{"formula": "Ba3 In2 O6", "sg": "I4/mmm", "case": "(001) slab", "xc": "r²SCAN", "surface χ (semilocal DFT) [eV]": 3.03, "surface ionization energy (IE) calculated with a semilocal XC functional [eV]": 4.43}
{"formula": "Mg4 S1 Te3", "sg": "Pmm2", "case": "(010) slab", "xc": "r2SCAN+rVV10", "remark": "from the mean of two faces 0.5 eV apart", "surface χ (semilocal DFT) [eV]": 3.55, "surface ionization energy (IE) calculated with a semilocal XC functional [eV]": 5.89}